Simulation summary

[DFT-r2SCAN] VW2 (Fmmm): K0 = 276 GPa